Computed values

Q: What does r2SCAN meta-GGA give for Ag3WO3F3 in R3, #146?
A: The powder SHG coefficient is 5.06 pm/V, the maximum second-order NLO coefficient d for co-polarized fundamental and SH waves is 7.41 pm/V and the Miller coefficient is 0.186 pm/V.

Task: estimate the r2SCAN meta-GGA result for B2SeS2 in I41md.
Answer: powder SHG coefficient 3.21 pm/V, maximum second-order NLO coefficient d for co-polarized fundamental and SH waves 4.00 pm/V and Miller coefficient 0.023 pm/V

Task: estimate the r2SCAN meta-GGA result for SrCl2·6H2O in P321, #150.
Answer: powder SHG coefficient 0.17 pm/V, maximum second-order NLO coefficient d for co-polarized fundamental and SH waves 0.25 pm/V and Miller coefficient 0.066 pm/V

Task: estimate the r2SCAN meta-GGA result for Sb2TeS2 in R3m, #160.
Answer: powder SHG coefficient 619 pm/V, maximum second-order NLO coefficient d for co-polarized fundamental and SH waves 918 pm/V and Miller coefficient 0.082 pm/V

Q: What does r2SCAN meta-GGA give for BaAu2SnSe3S in P1?
A: The powder SHG coefficient is 20.9 pm/V, the maximum second-order NLO coefficient d for co-polarized fundamental and SH waves is 41.3 pm/V and the Miller coefficient is 0.090 pm/V.

Q: What does r2SCAN meta-GGA give for Mo3Se2S4 in P-6m2?
A: The powder SHG coefficient is 4.86 pm/V, the maximum second-order NLO coefficient d for co-polarized fundamental and SH waves is 7.04 pm/V and the Miller coefficient is 0.004 pm/V.

Q: What does r2SCAN meta-GGA give for SrCa2(TeO3)3 in P21, #4?
A: The powder SHG coefficient is 1.16 pm/V, the maximum second-order NLO coefficient d for co-polarized fundamental and SH waves is 1.96 pm/V and the Miller coefficient is 0.106 pm/V.

Q: What does r2SCAN meta-GGA give for Y3CuSiS7 in P63, #173?
A: The powder SHG coefficient is 2.67 pm/V, the maximum second-order NLO coefficient d for co-polarized fundamental and SH waves is 6.10 pm/V and the Miller coefficient is 0.013 pm/V.